Simulation summary

Rb2HgSnTe4 (space group I-42m) by Boltzmann equation in r2SCAN+rVV10 => share of the lattice thermal conductivity that is tunnelling between modes in r2SCAN with dispersion forces at 300 K 11.09 %, ratio of the best direction's lattice thermal conductivity to the worst's at 300 K by the Boltzmann equation in r2SCAN 1.79, lattice thermal conductivity in its worst direction at 300 K by the Boltzmann equation in r2SCAN 0.53 W/(m K), mean width of the phonons, as a share of their frequency, in r2SCAN with dispersion forces at 300 K 3.8 %, mean lattice thermal conductivity at 300 K by the Boltzmann equation in r2SCAN 0.67 W/(m K)